Simulation summary

According to r²SCAN+rVV10, Y₄As₃Te in Pmmm has an electrons per atom (filled shells, Y 4d) of 2.0, an electrons per atom (filled shells, As 4s) of 1.5, a band centre from the Fermi level (filled shells, As 4s) of -11.07 eV, an electrons per atom (filled shells, As 4p) of 4.0, a band centre from the Fermi level (filled shells, As 4p) of -2.99 eV and an electrons per atom (filled shells, Te 5s) of 1.6.
At the DFT-r2SCAN level, Sr6GaSi2 in Immm shows an electrons per atom (filled shells, Ga 4s) of 1.7, a band centre from the Fermi level (filled shells, Ga 4s) of -5.25 eV, an electrons per atom (filled shells, Ga 4p) of 3.3, a band centre from the Fermi level (filled shells, Ga 4p) of -0.65 eV, an electrons per atom (filled shells, Si 3p) of 4.0 and a band centre from the Fermi level (filled shells, Si 3p) of -1.37 eV.